DFT results

- tetragonal Ca2Pd3CuAl4 (space group P-4m2): DFT-r2SCAN ħω_p (intraband, unscreened) 5.32 eV, smallest principal Drude plasma energy ħω_p 4.27 eV, lowest volume plasmon energy E_p 12.43 eV, negative of the ratio of the real to the imaginary part of the permittivity at 633 nm 1.4, solar absorptivity of the opaque material 23 %, T_vis of a 10 nm film 38 %
- hexagonal CuCrO2 (space group P6_3/mmc), at 600 K: r2SCAN+U κ_L ∥ a (within one 100 nm grain) 14 W m-1 K-1, κ_L along b in a single 100 nm grain 14 W m-1 K-1, c-axis lattice thermal conductivity of a single 100 nm grain 19 W m-1 K-1
- tetragonal LaRhIrGa2 (space group P4/nmm), Mössbauer hyperfine parameters of 193Ir: DFT-r2SCAN Ir isomer shift relative to Ir metal 1.05 mm/s
- orthorhombic Nd2MoTe3O12 (space group Pnma): r2SCAN+rVV10 in-plane electron effective mass 1.3 m_0, n-type DOS effective mass 2.6 m_0, CB effective density of states at 300 K 1.1e+20 cm⁻³, energy of the next conduction band above the lowest one 0.00 eV, hole eff. mass 3.9 m_0, effective hole mass in the layer plane 2.7 m_0